r²SCAN+rVV10 gives amorphous Si52H48 at 2.115 g/cm³ (remark: a learned potential made the glass; this method failed its lab check; its conductivities tend to be low) a Allen-Feldman thermal conductivity at 300 K of 0.583 W/(m K) and a thermal diffusivity at 300 K of 0.293 mm²/s.

r²SCAN+rVV10 predicts that melt-quenched amorphous Sn0.77Ge0.23O2 (remark: a learned potential made the glass; this method failed its lab check; its conductivities tend to be low) has a Allen-Feldman thermal conductivity at 300 K of 0.751 W/(m K) and a thermal diffusivity at 300 K of 0.311 mm²/s.

r²SCAN+rVV10 predicts that melt-quenched amorphous Hf0.59Al0.41OxNy (N/(N+O) = 0.46) (remark: a learned potential made the glass; this method failed its lab check; its conductivities tend to be low) has a Allen-Feldman thermal conductivity at 300 K of 0.759 W/(m K) and a thermal diffusivity at 300 K of 0.315 mm²/s.

r²SCAN+rVV10 predicts that melt-quenched amorphous Ti0.67Nb0.17Ga0.09Zr0.07O2.04 (remark: a learned potential made the glass; this method failed its lab check; its conductivities tend to be low) has a Allen-Feldman thermal conductivity at 300 K of 1.08 W/(m K) and a thermal diffusivity at 300 K of 0.422 mm²/s.

r²SCAN+rVV10 gives melt-quenched amorphous Si0.84Ti0.16O2 (remark: a learned potential made the glass; this method failed its lab check; its conductivities tend to be low) a Allen-Feldman thermal conductivity at 300 K of 0.924 W/(m K) and a thermal diffusivity at 300 K of 0.541 mm²/s.

r²SCAN+rVV10 predicts that melt-quenched amorphous O0.625Al0.25Hf0.125 (remark: a learned potential made the glass; this method failed its lab check; its conductivities tend to be low) has a Allen-Feldman thermal conductivity at 300 K of 0.996 W/(m K) and a thermal diffusivity at 300 K of 0.398 mm²/s.

r²SCAN+rVV10 predicts that melt-quenched amorphous B0.7N0.3 (ρ = 3.190 g/cm³) (remark: a learned potential made the glass; the glass is under strong stress; this method failed its lab check; its conductivities tend to be low) has a Allen-Feldman thermal conductivity at 300 K of 2.26 W/(m K) and a thermal diffusivity at 300 K of 0.859 mm²/s.

r²SCAN+rVV10 predicts that melt-quenched amorphous Ge21S61Si18 (remark: a learned potential made the glass; this method failed its lab check; its conductivities tend to be low) has a Allen-Feldman thermal conductivity at 300 K of 0.220 W/(m K) and a thermal diffusivity at 300 K of 0.162 mm²/s.

r²SCAN+rVV10 gives melt-quenched amorphous Si0.82H0.18 (ρ = 2.229 g/cm³) (remark: a learned potential made the glass; this method failed its lab check; its conductivities tend to be low) a Allen-Feldman thermal conductivity at 300 K of 0.646 W/(m K) and a thermal diffusivity at 300 K of 0.373 mm²/s.

r²SCAN+rVV10 predicts that amorphous Al80Mg14Ta6 oxide (remark: a learned potential made the glass; this method failed its lab check; its conductivities tend to be low) has a Allen-Feldman thermal conductivity at 300 K of 1.35 W/(m K) and a thermal diffusivity at 300 K of 0.549 mm²/s.

r²SCAN+rVV10 gives amorphous Hf76Sc14Ta10 oxide (remark: a learned potential made the glass; this method failed its lab check; its conductivities tend to be low) a Allen-Feldman thermal conductivity at 300 K of 0.866 W/(m K) and a thermal diffusivity at 300 K of 0.341 mm²/s.

r²SCAN+rVV10 predicts that amorphous Si61P25Al14 oxide (remark: a learned potential made the glass; the cells have voids; this method failed its lab check; its conductivities tend to be low) has a Allen-Feldman thermal conductivity at 300 K of 0.847 W/(m K) and a thermal diffusivity at 300 K of 0.503 mm²/s.

r²SCAN+rVV10 predicts that amorphous Ge22Sb14Sn5Se59 (remark: a learned potential made the glass; this method failed its lab check; its conductivities tend to be low) has a Allen-Feldman thermal conductivity at 300 K of 0.157 W/(m K) and a thermal diffusivity at 300 K of 0.118 mm²/s.

r²SCAN+rVV10 gives amorphous Sb38Ge25Te37 (remark: a learned potential made the glass; this method failed its lab check; its conductivities tend to be low) a Allen-Feldman thermal conductivity at 300 K of 0.158 W/(m K) and a thermal diffusivity at 300 K of 0.125 mm²/s.

r²SCAN+rVV10 predicts that melt-quenched amorphous B0.6N0.32Si0.08 (ρ = 2.116 g/cm³) (remark: a learned potential made the glass; this method failed its lab check; its conductivities tend to be low) has a Allen-Feldman thermal conductivity at 300 K of 1.27 W/(m K) and a thermal diffusivity at 300 K of 0.648 mm²/s.

r²SCAN+rVV10 predicts that amorphous Ga23Se70Te7 (remark: a learned potential made the glass; this method failed its lab check; its conductivities tend to be low) has a Allen-Feldman thermal conductivity at 300 K of 0.155 W/(m K) and a thermal diffusivity at 300 K of 0.113 mm²/s.